Calculated properties

| compound | space group | method | result |
|---|---|---|---|
| RaSrPb2O6 | Pmc2_1 | r2SCAN | electron density of states mass 0.60 m_e; effective density of conduction states at 300 K 1.2e+19 per cm³; distance to the next conduction band 2.24 eV; hole mass 2.0 m_e; hole density of states mass 6.1 m_e; effective density of valence states at 300 K 3.7e+20 per cm³ |
| Ca4P6N12S | I-43m | r2SCAN | electron density of states mass 0.54 m_e; effective density of conduction states at 300 K 9.9e+18 per cm³; distance to the next conduction band 0.24 eV; hole mass 3.0 m_e; hole density of states mass 5.5 m_e; effective density of valence states at 300 K 3.2e+20 per cm³ |
| GeO | I4/m | r2SCAN+rVV10 | electron density of states mass 3.3 m_e; effective density of conduction states at 300 K 1.5e+20 per cm³; distance to the next conduction band 0.51 eV; hole mass 1.0 m_e; hole density of states mass 1.7 m_e; effective density of valence states at 300 K 5.5e+19 per cm³ |
| Tl3ScNp2Te6 | C2/m | r2SCAN+rVV10 | electron density of states mass 3.3 m_e; effective density of conduction states at 300 K 1.5e+20 per cm³; distance to the next conduction band of its spin 0.00 eV; hole mass 0.35 m_e; hole density of states mass 0.36 m_e; effective density of valence states at 300 K 5.4e+18 per cm³ |
| Rb2NaYCl6 | P2_1/c | r2SCAN+rVV10 | electron density of states mass 5.1 m_e; effective density of conduction states at 300 K 2.9e+20 per cm³; distance to the next conduction band 0.00 eV; hole mass 5.6 m_e; hole density of states mass 10 m_e; effective density of valence states at 300 K 8.5e+20 per cm³ |
| Ag4P2S7 | C2/c | r2SCAN | electron density of states mass 1.4 m_e; effective density of conduction states at 300 K 4.3e+19 per cm³; distance to the next conduction band 0.12 eV; hole mass 1.7 m_e; hole density of states mass 3.0 m_e; effective density of valence states at 300 K 1.3e+20 per cm³ |
| Hg2SbF5 | P1 | r2SCAN+rVV10 | electron density of states mass 2.5 m_e; effective density of conduction states at 300 K 9.9e+19 per cm³; distance to the next conduction band 2.02 eV; hole mass 1.2 m_e; hole density of states mass 2.7 m_e; effective density of valence states at 300 K 1.1e+20 per cm³ |
| BaMg5As4 | P-3m1 | r2SCAN | electron density of states mass 1.4 m_e; effective density of conduction states at 300 K 4.3e+19 per cm³; distance to the next conduction band 0.56 eV; hole mass 0.39 m_e; hole density of states mass 0.52 m_e; effective density of valence states at 300 K 9.5e+18 per cm³ |
| Rb2K2ZnSb2 | R-3m | r2SCAN+rVV10 | electron density of states mass 0.26 m_e; effective density of conduction states at 300 K 3.3e+18 per cm³; distance to the next conduction band 1.44 eV; hole mass 3.0 m_e; hole density of states mass 8.9 m_e; effective density of valence states at 300 K 6.7e+20 per cm³ |
| TlAgPuTe3 | Cmcm | r2SCAN+rVV10 | electron density of states mass 4.0 m_e; effective density of conduction states at 300 K 2e+20 per cm³; distance to the next conduction band of its spin 0.01 eV; hole mass 2.1 m_e; hole density of states mass 5.3 m_e; effective density of valence states at 300 K 3e+20 per cm³ |
| Rb2HfI5Br | I4mm | r2SCAN+rVV10 | electron density of states mass 3.0 m_e; effective density of conduction states at 300 K 1.3e+20 per cm³; distance to the next conduction band 0.06 eV; hole mass 1.0 m_e; hole density of states mass 2.6 m_e; effective density of valence states at 300 K 1.1e+20 per cm³ |
| GeBr2F10 | P2_1/c | r2SCAN+rVV10 | electron density of states mass 2.3 m_e; effective density of conduction states at 300 K 8.9e+19 per cm³; distance to the next conduction band 0.02 eV; hole mass 18 m_e; hole density of states mass 13 m_e; effective density of valence states at 300 K 1.2e+21 per cm³ |
| RaCmCl5 | C2/c | r2SCAN+rVV10 | electron density of states mass 18 m_e; effective density of conduction states at 300 K 2e+21 per cm³; distance to the next conduction band of its spin 0.00 eV; distance to the conduction bottom of the other spin 0.84 eV; hole mass 1.7 m_e; hole density of states mass 1.2 m_e |
| MnHfTiO6 | P4_2nm | r2SCAN+U | electron density of states mass 1.5 m_e; effective density of conduction states at 300 K 4.4e+19 per cm³; distance to the next conduction band of its spin 0.25 eV; hole mass 2.0 m_e; hole density of states mass 2.0 m_e; effective density of valence states at 300 K 7.2e+19 per cm³ |
| Hg2BrCl | I4mm | r2SCAN+rVV10 | electron density of states mass 0.92 m_e; effective density of conduction states at 300 K 2.2e+19 per cm³; distance to the next conduction band 4.03 eV; hole mass 1.0 m_e; hole density of states mass 3.9 m_e; effective density of valence states at 300 K 1.9e+20 per cm³ |
| Na3Pa3UN8 | R-3m | r2SCAN | electron density of states mass 8.9 m_e; effective density of conduction states at 300 K 6.7e+20 per cm³; distance to the next conduction band 0.31 eV; hole mass 1.4 m_e; hole density of states mass 2.8 m_e; effective density of valence states at 300 K 1.2e+20 per cm³ |
| BaCaTe2 | I4_1/amd | r2SCAN+rVV10 | electron density of states mass 0.71 m_e; effective density of conduction states at 300 K 1.5e+19 per cm³; distance to the next conduction band 0.00 eV; hole mass 0.60 m_e; hole density of states mass 1.1 m_e; effective density of valence states at 300 K 2.8e+19 per cm³ |
| C14H14O3 | P2_1 | r2SCAN+rVV10 | electron density of states mass 6.5 m_e; effective density of conduction states at 300 K 4.1e+20 per cm³; distance to the next conduction band 0.15 eV; hole mass 14 m_e; hole density of states mass 11 m_e; effective density of valence states at 300 K 9.7e+20 per cm³ |
| BiInSnBr6 | P-31c | r2SCAN+rVV10 | electron density of states mass 2.4 m_e; effective density of conduction states at 300 K 9.4e+19 per cm³; distance to the next conduction band 0.00 eV; hole mass 0.50 m_e; hole density of states mass 0.49 m_e; effective density of valence states at 300 K 8.5e+18 per cm³ |
| C13H8AuN3S2 | C2 | r2SCAN+rVV10 | electron density of states mass 11 m_e; effective density of conduction states at 300 K 8.7e+20 per cm³; distance to the next conduction band 0.00 eV; hole mass 4.6 m_e; hole density of states mass 7.3 m_e; effective density of valence states at 300 K 5e+20 per cm³ |
| CaScGa | Pnma | r2SCAN | electron density of states mass 0.55 m_e; effective density of conduction states at 300 K 1e+19 per cm³; distance to the next conduction band 0.35 eV; hole mass 1.2 m_e; hole density of states mass 4.2 m_e; effective density of valence states at 300 K 2.1e+20 per cm³ |
| Fr2NpCl6 | P-3m1 | r2SCAN+rVV10 | electron density of states mass 15 m_e; effective density of conduction states at 300 K 1.4e+21 per cm³; distance to the next conduction band of its spin 0.00 eV; hole density of states mass 30 m_e; effective density of valence states at 300 K 4.1e+21 per cm³; distance to the next valence band of its spin 0.00 eV |
| AgCdAsO4 | Fdd2 | r2SCAN | electron density of states mass 0.30 m_e; effective density of conduction states at 300 K 4.1e+18 per cm³; distance to the next conduction band 4.01 eV; hole mass 4.3 m_e; hole density of states mass 11 m_e; effective density of valence states at 300 K 9.1e+20 per cm³ |
| Na2LiIrCl6 | R3 | r2SCAN | electron density of states mass 15 m_e; effective density of conduction states at 300 K 1.4e+21 per cm³; distance to the next conduction band 0.03 eV; hole mass 5.8 m_e; hole density of states mass 15 m_e; effective density of valence states at 300 K 1.4e+21 per cm³ |
| Rb3HoY2Te6 | C2/m | r2SCAN+rVV10 | electron density of states mass 1.4 m_e; effective density of conduction states at 300 K 4e+19 per cm³; distance to the next conduction band 0.22 eV; hole mass 0.53 m_e; hole density of states mass 1.1 m_e; effective density of valence states at 300 K 2.8e+19 per cm³ |
| Ru4H3BC12O12 | Cm | r2SCAN+rVV10 | electron density of states mass 10 m_e; effective density of conduction states at 300 K 8e+20 per cm³; distance to the next conduction band 0.13 eV; hole mass 47 m_e; hole density of states mass 18 m_e; effective density of valence states at 300 K 2e+21 per cm³ |
| NaUO2F2 | P2_1/c | r2SCAN+U | electron density of states mass 17 m_e; effective density of conduction states at 300 K 1.7e+21 per cm³; distance to the next conduction band of its spin 0.02 eV; hole density of states mass 39 m_e; effective density of valence states at 300 K 6.1e+21 per cm³; distance to the next valence band of its spin 0.00 eV |
| Cs2RbBAs2 | C2/c | r2SCAN+rVV10 | electron density of states mass 1.1 m_e; effective density of conduction states at 300 K 3e+19 per cm³; distance to the next conduction band 0.54 eV; hole mass 3.0 m_e; hole density of states mass 4.9 m_e; effective density of valence states at 300 K 2.7e+20 per cm³ |
| Tl3HoSc2Te6 | C2/m | r2SCAN+rVV10 | electron density of states mass 3.9 m_e; effective density of conduction states at 300 K 1.9e+20 per cm³; distance to the next conduction band 0.04 eV; hole mass 0.20 m_e; hole density of states mass 0.21 m_e; effective density of valence states at 300 K 2.4e+18 per cm³ |
| Tl2HgZnCl6 | C2/m | r2SCAN+rVV10 | electron density of states mass 0.74 m_e; effective density of conduction states at 300 K 1.6e+19 per cm³; distance to the next conduction band 3.64 eV; hole mass 1.3 m_e; hole density of states mass 3.1 m_e; effective density of valence states at 300 K 1.3e+20 per cm³ |
| Li2HgZrF8 | I-4 | r2SCAN | electron density of states mass 1.0 m_e; effective density of conduction states at 300 K 2.7e+19 per cm³; distance to the next conduction band 1.82 eV; hole mass 20 m_e; hole density of states mass 30 m_e; effective density of valence states at 300 K 4.1e+21 per cm³ |
| FeAsO4 | P6422 | r2SCAN+U | electron density of states mass 23 m_e; effective density of conduction states at 300 K 2.7e+21 per cm³; distance to the next conduction band of its spin 0.00 eV; hole mass 4.6 m_e; hole density of states mass 3.1 m_e; effective density of valence states at 300 K 1.3e+20 per cm³ |